| Compound | Space group | System | Functional | Remark | Result |
|---|---|---|---|---|---|
| glassy magnesium silicon tantalum oxynitride (Si/(Mg+Si+Ta) = 0.4, Ta/(Mg+Si+Ta) = 0.1, N/(N+O) = 0.35) | - | - | r²SCAN | a learned potential made the glass | formation energy E_f -2.229 eV per atom |
| half-Heusler HfRhSb | - | positive charge carriers (holes) | HSE06+SOC | - | maximum S²σ/τ at 300 K 13 ×10¹⁰ W/(m K² s); maximum S²σ/τ at 600 K 36 ×10¹⁰ W/(m K² s); maximum S²σ/τ at 900 K 63 ×10¹⁰ W/(m K² s) |
| PH4Cl | P4/nmm | - | HSE | - | calculated band gap 5.80 eV |
| Fr2Te (111) | Fm-3m | - | r²SCAN | - | surface energy σ 0.12 J m⁻² |
| glassy Ge0.07Te0.54S0.39 | - | - | r²SCAN+rVV10 | a learned potential made the glass | ρ 4.52 g cm⁻³ |
| BaZn2Ni | R3m | - | PET-OMat-S (machine-learned potential) | - | lowest optical phonon frequency at Γ (imaginary shown as negative) 48.88 cm-1 |
| NaNbSe2 | P-6m2 | on the lattice of NaNbS2 | LDA | - | calculated direct band gap 1.275 eV |
| Sr3CuZn3 (20-1) | C2/m | - | r²SCAN | - | surface energy σ 0.38 J m⁻² |
| barium trisulfide | P21212 | - | r²SCAN+rVV10 | - | B0 35 GPa |
| IrZn3 | I4/mmm | - | r²SCAN | - | real dielectric function ε1(633 nm) 2.5; absorptive part ε2 of the complex permittivity for 633 nm light 12 |
| Ba3LaScS6 | R-3c | positive charge carriers (holes) | r²SCAN+SOC | - | S at carrier concentration 1e+18 cm⁻³ and T = 600 K 751 μV/K; S at carrier concentration 1e+19 cm⁻³ and T = 600 K 553 μV/K; S at carrier concentration 1e+20 cm⁻³ and T = 600 K 356 μV/K; S at carrier concentration 1e+21 cm⁻³ and T = 600 K 169 μV/K |
| cubic CsCl(110)/orthorhombic GeSe(100) | - | - | r²SCAN+rVV10 with HSE06 band edges | - | valence band offset Ev(film) − Ev(substrate) -2.16 eV; conduction band offset Ec(film) − Ec(substrate) 3.10 eV |
| Au2SnBi | R3m | Sn-119 Mossbauer data | r²SCAN+rVV10 | - | δIS (Sn, rel. to CaSnO3 or SnO2) 2.41 mm/s; ΔEQ(Sn) -0.29 mm/s; principal EFG component Vzz at the Sn site 3.54 ×10²¹ V/m²; EFG asymmetry parameter η at the Sn site 0.00 |
| CuMn2(PO4)3 | P-1 | - | r²SCAN+U | - | μ_0M_s 0.39 T |
| CaCuP2O7 | P-1 | - | r²SCAN shifted to the HSE06 gap | - | long-wavelength index of refraction 1.69; optical dielectric constant 2.84; refractive index n (λ = 589 nm) 1.71; long-wavelength refractive-index anisotropy 0.119; refractive-index anisotropy at 589 nm 0.139; Abbe number (νd) 42 |
| Zr3B2 | P4/mbm | - | r²SCAN | - | E_form -0.49 eV per atom |
| MgRhZn | Imma | - | MACE-MPA-0 (machine-learned potential) | - | lowest optical phonon frequency at Γ (imaginary shown as negative) 43.93 cm-1 |
| Cu2PS5 | P1 | - | r²SCAN+rVV10 | - | stiffness matrix element C45 -3.9 GPa; stiffness matrix element C46 -6.5 GPa; stiffness matrix element C56 3.9 GPa |
| ZnAlP2N5 | Cm | - | HSE | - | calculated Eg (direct) 4.04 eV |
| iron(III) selenide | C2/m | - | r²SCAN | - | worst-axis ρ0λ 158 ×10⁻¹⁶ Ω m²; current spin polarisation P 79 % |
| tungsten diarsenide | C2/m | neutral W_{As} (8-fold site), 36-atom cell | GGA-PBEsol | - | average DOS within approximately ±0.4 eV of the Fermi level 0.464 states/eV per atom |
| LaRh2In5 | Immm | - | r²SCAN | - | average volume per atom 22.6 A^3/atom |
| CsKTeF6 | P312 | +1.2% shear strain between [0001] and [11-20] | DD-RSH-CAM | - | calculated band gap 8.43 eV |
| orthorhombic SrHfO3(010)/hexagonal CuAlO2(10-10) | - | - | r²SCAN+rVV10 with HSE06 band edges | - | valence band offset Ev(film) − Ev(substrate) -1.43 eV; conduction band offset Ec(film) − Ec(substrate) 0.813 eV |